When BaF2 (Fm-3m) is measured, the Grüneisen parameter is 1.57 (fluorite, thermal expansion data), the heat capacity is 70.5 J/(mol K) and the standard entropy is 96.4 J/(mol K) (298 K). At the PET-OMAD-S (machine-learned potential) level, cubic barium fluoride (BaF2) (input structure in space group C2/m) shows a lowest zone-center optical phonon frequency (negative if imaginary) of 174.6 1/cm, a mean linear thermal expansivity at room temperature of 20.68 ppm/K, a macroscopic Grüneisen parameter at room temperature of 1.914, a constant-pressure heat capacity (Cp) at room temperature of 72.57 J/(mol K) and a S_298.15 of 99.06 J/(mol K).